First-principles data

[r2SCAN meta-GGA] ordered Ti2Ga0.5Al2.5 (space group P4/m, No. 83): unscreened Drude plasma energy = 3.26 eV, minimum unscreened plasma energy over polarizations = 2.88 eV, lowest plasmon frequency = 16.56 eV, percentage of solar radiation absorbed by an opaque slab = 44 %, visible light transmittance of a 10 nm film = 25 %, spectral extent of optical hyperbolicity = 0.00 eV
[r2SCAN meta-GGA] TiPt7Ge2 (titanium platinum germanide) (space group I4/mmm, No. 139): unscreened Drude plasma energy = 3.81 eV, minimum unscreened plasma energy over polarizations = 3.15 eV, lowest plasmon frequency = 21.87 eV, percentage of solar radiation absorbed by an opaque slab = 40 %, visible light transmittance of a 10 nm film = 14 %, spectral extent of optical hyperbolicity = 0.00 eV